crystal, space group, functional, result
monoclinic Li2Y2PaSe6, "C2/m, no. 12", r2SCAN+rVV10, field gradient Vzz (Li) 0.017 ×10²¹ V/m²; field gradient's asymmetry (Li) 0.04; quadrupole coupling size (Li) 0.016 MHz; highest NQR line (Li) 0.008 MHz; field gradient Vzz (Y) 1.95 ×10²¹ V/m²; field gradient's asymmetry (Y) 0.28
D019 MoIr3, -, r²SCAN, field gradient Vzz (Mo) -2.06 ×10²¹ V/m²; field gradient's asymmetry (Mo) 0.00; quadrupole coupling size (Mo) 1.10 MHz; highest NQR line (Mo) 0.329 MHz
orthorhombic CaGe2S4, "Pnma, no. 62", r²SCAN, field gradient Vzz (Ca) 1.18 ×10²¹ V/m²; field gradient's asymmetry (Ca) 0.16; quadrupole coupling size (Ca) 1.17 MHz; highest NQR line (Ca) 0.250 MHz
orthorhombic In2WO6, "Pnnm, no. 58", r²SCAN, field gradient Vzz (In) -4.35 ×10²¹ V/m²; field gradient's asymmetry (In) 0.38; quadrupole coupling size (In) 81.1 MHz; highest NQR line (In) 13.4 MHz; field gradient Vzz (W) -25.4 ×10²¹ V/m²; field gradient's asymmetry (W) 0.31
La2EuRhPt2Pb3, Amm2, r²SCAN, field gradient Vzz (La) -3.06 ×10²¹ V/m²; field gradient's asymmetry (La) 0.33; quadrupole coupling size (La) 15.3 MHz; highest NQR line (La) 3.23 MHz; field gradient Vzz (Eu) 2.97 ×10²¹ V/m²
monoclinic manganese carbonate, "P2/c, no. 13", r2SCAN+U, field gradient Vzz (Mn) 2.38 ×10²¹ V/m²; field gradient's asymmetry (Mn) 0.87; quadrupole coupling size (Mn) 19.0 MHz; highest NQR line (Mn) 5.14 MHz; field gradient Vzz (C) 2.93 ×10²¹ V/m²; field gradient's asymmetry (C) 0.03
orthorhombic KBaVO4, "Pnma, no. 62", r²SCAN, field gradient Vzz (K) 0.89 ×10²¹ V/m²; field gradient's asymmetry (K) 0.24; quadrupole coupling size (K) 1.29 MHz; highest NQR line (K) 0.652 MHz; field gradient Vzz (Ba) -11.6 ×10²¹ V/m²; field gradient's asymmetry (Ba) 0.80
cubic PrBe13, "Fm-3c, no. 226", r²SCAN, field gradient Vzz (Pr) 0.00 ×10²¹ V/m²
triclinic C18H20Cu2I2N2O4S2, "P-1, no. 2", r2SCAN+rVV10, field gradient Vzz (I) 24.0 ×10²¹ V/m²; field gradient's asymmetry (I) 0.99; quadrupole coupling size (I) 400 MHz; highest NQR line (I) 106 MHz
LaMg3Ga2, Immm, r²SCAN, field gradient Vzz (La) 13.4 ×10²¹ V/m²; field gradient's asymmetry (La) 0.12; quadrupole coupling size (La) 66.9 MHz; highest NQR line (La) 14.3 MHz
tetragonal BaMgAgSn2, "I-4m2, no. 119", r²SCAN, field gradient Vzz (Ba) 3.38 ×10²¹ V/m²; field gradient's asymmetry (Ba) 0.00; quadrupole coupling size (Ba) 19.3 MHz; highest NQR line (Ba) 9.64 MHz; field gradient Vzz (Mg) -0.78 ×10²¹ V/m²; field gradient's asymmetry (Mg) 0.00
trigonal Li3PrSb2, "P-3m1, no. 164", r²SCAN, field gradient Vzz (Sb) 0.99 ×10²¹ V/m²; field gradient's asymmetry (Sb) 0.00; quadrupole coupling size (Sb) 12.9 MHz; highest NQR line (Sb) 3.88 MHz
Ca4GdO(BO3)3, Cm, r²SCAN, field gradient Vzz (Gd) -18.0 ×10²¹ V/m²; field gradient's asymmetry (Gd) 0.62; quadrupole coupling size (Gd) 553 MHz; highest NQR line (Gd) 293 MHz
hexagonal Rh2Sn3, "P63/mmc, no. 194", r²SCAN, field gradient Vzz (Rh) -8.07 ×10²¹ V/m²; field gradient's asymmetry (Rh) 0.00
rhombohedral K2Mn3(HPO3)4, "R-3m, no. 166", r2SCAN+U, field gradient Vzz (K) 1.20 ×10²¹ V/m²; field gradient's asymmetry (K) 0.00; quadrupole coupling size (K) 1.74 MHz; highest NQR line (K) 0.872 MHz
monoclinic Pb2ZnNpO6, "P21/c, no. 14", r2SCAN+U, field gradient Vzz (Pb) -10.4 ×10²¹ V/m²; field gradient's asymmetry (Pb) 0.07; field gradient Vzz (Zn) -1.72 ×10²¹ V/m²; field gradient's asymmetry (Zn) 0.98; quadrupole coupling size (Zn) 5.08 MHz; highest NQR line (Zn) 1.35 MHz